Simulation summary

Crystal, Symmetry, Functional, Remark, Result
A15 Ti3Pd, -, r²SCAN, -, field gradient Vzz (Ti) 4.70 ×10²¹ V/m²; field gradient's asymmetry (Ti) 0.00; quadrupole coupling size (Ti) 28.0 MHz; highest NQR line (Ti) 6.01 MHz; field gradient Vzz (Pd) 0.53 ×10²¹ V/m²; field gradient's asymmetry (Pd) 0.14
amorphous Si57Ba33Al10 oxynitride with 16% N, -, r2SCAN+rVV10, a learned potential made the glass; this method failed its lab check; its conductivities tend to be low, Allen-Feldman thermal conductivity at 300 K 0.565 W/(m K); thermal diffusivity at 300 K 0.318 mm²/s
BaSrLa2Ir, "P4/mmm, no. 123", r²SCAN, -, "electrons per atom (filled shells, Ba 5p) 5.9; band centre from the Fermi level (filled shells, Ba 5p) -14.54 eV; electrons per atom (filled shells, La 5d) 2.3; band centre from the Fermi level (filled shells, La 5d) -1.56 eV; electrons per atom (filled shells, La 4f) 0.2; band centre from the Fermi level (filled shells, La 4f) -1.90 eV"
TiZnGa2, "P4/mmm, no. 123", r²SCAN, -, field gradient Vzz (Ti) 0.46 ×10²¹ V/m²; field gradient's asymmetry (Ti) 0.00; quadrupole coupling size (Ti) 2.75 MHz; highest NQR line (Ti) 0.589 MHz; field gradient Vzz (Zn) 4.31 ×10²¹ V/m²; field gradient's asymmetry (Zn) 0.00
Ca6MgCd3In2, "I4mm, no. 107", r²SCAN, -, density of states within about 0.4 eV of the Fermi level 0.561 states/eV per atom; highest zone-centre vibration of the computed cell 209.1 cm⁻¹
(112)-oriented Al2BiAs surface, "P-4m2, no. 115", r2SCAN+rVV10, -, surface energy 0.67 J/m²
InAlAs2, R3m, HSE06 with spin–orbit coupling, -, undoped Seebeck coefficient with scattering by density of states (900 K) -708 μV/K
Mg3PdSn, "Pmma, no. 51", r²SCAN, -, states at Fermi level with spin-orbit coupling 0.28 per eV per atom